According to rev-vdW-DF2, rhombohedral CaPb₂I₆ (calcium lead iodide) [R3̄m] has a volume of the unit cell (hexagonal axes) of 1126 Å³ and a number of formula units Z of 3.